DFT results

## SrAgAuSiTe₃Se [#1]
evGW@r2SCAN results
calculated band gap E_g: 1.6 eV